{"compound": "Li7VN4", "space_group": "P42/nmc", "system": "electrons", "method": "r2SCAN+SOC", "Seebeck coefficient at 600 K and a carrier concentration of 1e+18 cm⁻³ [μV/K]": -666, "Seebeck coefficient at 600 K and a carrier concentration of 1e+19 cm⁻³ [μV/K]": -468, "Seebeck coefficient at 600 K and a carrier concentration of 1e+20 cm⁻³ [μV/K]": -272, "Seebeck coefficient at 600 K and a carrier concentration of 1e+21 cm⁻³ [μV/K]": -101}
{"compound": "Mg2Ir5B2As", "space_group": "P4/mbm", "system": "holes", "method": "r2SCAN+SOC", "remark": "The undoped crystal's own electrons and holes change the coefficient by 10 μV/K or more up to 10²¹ per cm³ at 300 K, up to 10²¹ at 600 K and up to 10²¹ at 900 K, and the second set's often at heavier doping and lower temperature too. Those values, of which some even have their sign reversed, hang on the overlap, and on giving electrons and holes the same relaxation time. r2SCAN can close a real gap", "Seebeck coefficient at 600 K and a carrier concentration of 1e+18 cm⁻³ [μV/K]": -5, "Seebeck coefficient at 600 K and a carrier concentration of 1e+19 cm⁻³ [μV/K]": -5, "Seebeck coefficient at 600 K and a carrier concentration of 1e+20 cm⁻³ [μV/K]": -6, "Seebeck coefficient at 600 K and a carrier concentration of 1e+21 cm⁻³ [μV/K]": -6}
{"compound": "SnTe", "space_group": "No. 62", "system": "hole carriers", "method": "HSE06+SOC", "Seebeck coefficient at 600 K and a carrier concentration of 1e+18 cm⁻³ [μV/K]": 143, "Seebeck coefficient at 600 K and a carrier concentration of 1e+19 cm⁻³ [μV/K]": 280, "Seebeck coefficient at 600 K and a carrier concentration of 1e+20 cm⁻³ [μV/K]": 122, "Seebeck coefficient at 600 K and a carrier concentration of 1e+21 cm⁻³ [μV/K]": 40}
{"compound": "cotunnite-type PbF2", "system": "electrons in the conduction band", "method": "HSE06+SOC", "Seebeck coefficient at 600 K and a carrier concentration of 1e+18 cm⁻³ [μV/K]": -679, "Seebeck coefficient at 600 K and a carrier concentration of 1e+19 cm⁻³ [μV/K]": -482, "Seebeck coefficient at 600 K and a carrier concentration of 1e+20 cm⁻³ [μV/K]": -296, "Seebeck coefficient at 600 K and a carrier concentration of 1e+21 cm⁻³ [μV/K]": -148}
{"compound": "Hf3Pd4As4", "space_group": "No. 6", "system": "electrons in the conduction band", "method": "r2SCAN+SOC", "remark": "The undoped crystal's own electrons and holes change the coefficient by 10 μV/K or more up to 10²⁰ per cm³ at 300 K, up to 10²¹ at 600 K and up to 10²¹ at 900 K, and the second set's often at heavier doping and lower temperature too. Those values, of which some even have their sign reversed, hang on the overlap, and on giving electrons and holes the same relaxation time. r2SCAN can close a real gap. HSE06 gives these bands no gap", "Seebeck coefficient at 600 K and a carrier concentration of 1e+18 cm⁻³ [μV/K]": 0, "Seebeck coefficient at 600 K and a carrier concentration of 1e+19 cm⁻³ [μV/K]": -1, "Seebeck coefficient at 600 K and a carrier concentration of 1e+20 cm⁻³ [μV/K]": -11, "Seebeck coefficient at 600 K and a carrier concentration of 1e+21 cm⁻³ [μV/K]": -40}
{"compound": "K3ScV2O8", "space_group": "No. 164", "system": "electrons in the conduction band", "method": "r2SCAN+SOC", "Seebeck coefficient at 600 K and a carrier concentration of 1e+18 cm⁻³ [μV/K]": -711, "Seebeck coefficient at 600 K and a carrier concentration of 1e+19 cm⁻³ [μV/K]": -513, "Seebeck coefficient at 600 K and a carrier concentration of 1e+20 cm⁻³ [μV/K]": -317, "Seebeck coefficient at 600 K and a carrier concentration of 1e+21 cm⁻³ [μV/K]": -138}
{"compound": "Li2ZrTeO6", "space_group": "R3", "system": "holes", "method": "r2SCAN+SOC", "Seebeck coefficient at 600 K and a carrier concentration of 1e+18 cm⁻³ [μV/K]": 857, "Seebeck coefficient at 600 K and a carrier concentration of 1e+19 cm⁻³ [μV/K]": 659, "Seebeck coefficient at 600 K and a carrier concentration of 1e+20 cm⁻³ [μV/K]": 461, "Seebeck coefficient at 600 K and a carrier concentration of 1e+21 cm⁻³ [μV/K]": 265}
{"compound": "PtS2", "space_group": "No. 166", "system": "electrons in the conduction band", "method": "HSE06+SOC", "Seebeck coefficient at 600 K and a carrier concentration of 1e+18 cm⁻³ [μV/K]": -670, "Seebeck coefficient at 600 K and a carrier concentration of 1e+19 cm⁻³ [μV/K]": -472, "Seebeck coefficient at 600 K and a carrier concentration of 1e+20 cm⁻³ [μV/K]": -282, "Seebeck coefficient at 600 K and a carrier concentration of 1e+21 cm⁻³ [μV/K]": -139}
{"compound": "Sr2Sb", "space_group": "No. 139", "system": "hole carriers", "method": "r2SCAN+SOC", "remark": "The undoped crystal's own electrons and holes change the coefficient by 10 μV/K or more up to 10²⁰ per cm³ at 300 K, up to 10²¹ at 600 K and up to 10²¹ at 900 K, and the second set's often at heavier doping and lower temperature too. Those values, of which some even have their sign reversed, hang on the overlap, and on giving electrons and holes the same relaxation time. r2SCAN can close a real gap", "Seebeck coefficient at 600 K and a carrier concentration of 1e+18 cm⁻³ [μV/K]": -1, "Seebeck coefficient at 600 K and a carrier concentration of 1e+19 cm⁻³ [μV/K]": -1, "Seebeck coefficient at 600 K and a carrier concentration of 1e+20 cm⁻³ [μV/K]": 5, "Seebeck coefficient at 600 K and a carrier concentration of 1e+21 cm⁻³ [μV/K]": 15}
{"compound": "CaPt3O6", "space_group": "No. 65", "system": "electrons in the conduction band", "method": "r2SCAN+SOC", "remark": "The undoped crystal's own electrons and holes change the coefficient by 10 μV/K or more up to 10¹⁹ per cm³ at 300 K, up to 10²⁰ at 600 K and up to 10²¹ at 900 K, and the second set's often at heavier doping and lower temperature too. Those values, of which some even have their sign reversed, hang on the gap, and on giving electrons and holes the same relaxation time. r2SCAN usually makes a gap too narrow. HSE06 gives these bands a gap of 1.02 eV", "Seebeck coefficient at 600 K and a carrier concentration of 1e+18 cm⁻³ [μV/K]": 205, "Seebeck coefficient at 600 K and a carrier concentration of 1e+19 cm⁻³ [μV/K]": 174, "Seebeck coefficient at 600 K and a carrier concentration of 1e+20 cm⁻³ [μV/K]": -124, "Seebeck coefficient at 600 K and a carrier concentration of 1e+21 cm⁻³ [μV/K]": -152}
{"compound": "SiSeS", "space_group": "No. 14", "system": "hole carriers", "method": "r2SCAN+SOC", "Seebeck coefficient at 600 K and a carrier concentration of 1e+18 cm⁻³ [μV/K]": 803, "Seebeck coefficient at 600 K and a carrier concentration of 1e+19 cm⁻³ [μV/K]": 604, "Seebeck coefficient at 600 K and a carrier concentration of 1e+20 cm⁻³ [μV/K]": 406, "Seebeck coefficient at 600 K and a carrier concentration of 1e+21 cm⁻³ [μV/K]": 207}
{"compound": "WMoSeS3", "space_group": "No. 156", "system": "hole carriers", "method": "r2SCAN+SOC", "remark": "The undoped crystal's own electrons and holes change the coefficient by 10 μV/K or more up to 10¹⁹ per cm³ at 900 K, and the second set's often at heavier doping and lower temperature too. Those values hang on the gap, and on giving electrons and holes the same relaxation time. r2SCAN usually makes a gap too narrow. HSE06 gives these bands a gap of 1.08 eV", "Seebeck coefficient at 600 K and a carrier concentration of 1e+18 cm⁻³ [μV/K]": 558, "Seebeck coefficient at 600 K and a carrier concentration of 1e+19 cm⁻³ [μV/K]": 365, "Seebeck coefficient at 600 K and a carrier concentration of 1e+20 cm⁻³ [μV/K]": 187, "Seebeck coefficient at 600 K and a carrier concentration of 1e+21 cm⁻³ [μV/K]": 73}
{"compound": "Ba2AlTaO6", "space_group": "No. 225", "system": "hole carriers", "method": "HSE06+SOC", "Seebeck coefficient at 600 K and a carrier concentration of 1e+18 cm⁻³ [μV/K]": 817, "Seebeck coefficient at 600 K and a carrier concentration of 1e+19 cm⁻³ [μV/K]": 619, "Seebeck coefficient at 600 K and a carrier concentration of 1e+20 cm⁻³ [μV/K]": 421, "Seebeck coefficient at 600 K and a carrier concentration of 1e+21 cm⁻³ [μV/K]": 226}
{"compound": "stannite Ag2CdGeSe4", "system": "hole carriers", "method": "HSE06+SOC", "Seebeck coefficient at 600 K and a carrier concentration of 1e+18 cm⁻³ [μV/K]": 615, "Seebeck coefficient at 600 K and a carrier concentration of 1e+19 cm⁻³ [μV/K]": 420, "Seebeck coefficient at 600 K and a carrier concentration of 1e+20 cm⁻³ [μV/K]": 245, "Seebeck coefficient at 600 K and a carrier concentration of 1e+21 cm⁻³ [μV/K]": 120}
{"compound": "Ag2O3", "space_group": "Fdd2", "system": "holes", "method": "r2SCAN+SOC", "remark": "The undoped crystal's own electrons and holes change the coefficient by 10 μV/K or more up to 10¹⁹ per cm³ at 600 K and up to 10²⁰ at 900 K, and the second set's often at heavier doping and lower temperature too. Those values, of which some even have their sign reversed, hang on the gap, and on giving electrons and holes the same relaxation time. r2SCAN usually makes a gap too narrow. HSE06 gives these bands a gap of 1.71 eV", "Seebeck coefficient at 600 K and a carrier concentration of 1e+18 cm⁻³ [μV/K]": -166, "Seebeck coefficient at 600 K and a carrier concentration of 1e+19 cm⁻³ [μV/K]": 582, "Seebeck coefficient at 600 K and a carrier concentration of 1e+20 cm⁻³ [μV/K]": 431, "Seebeck coefficient at 600 K and a carrier concentration of 1e+21 cm⁻³ [μV/K]": 238}
{"compound": "C26H32N4O8Zn", "space_group": "P-1", "system": "holes", "method": "r2SCAN+SOC", "remark": "The holes are so heavy that they may hop rather than move in bands, which the calculation assumes", "Seebeck coefficient at 600 K and a carrier concentration of 1e+18 cm⁻³ [μV/K]": 697, "Seebeck coefficient at 600 K and a carrier concentration of 1e+19 cm⁻³ [μV/K]": 499, "Seebeck coefficient at 600 K and a carrier concentration of 1e+20 cm⁻³ [μV/K]": 298, "Seebeck coefficient at 600 K and a carrier concentration of 1e+21 cm⁻³ [μV/K]": 71}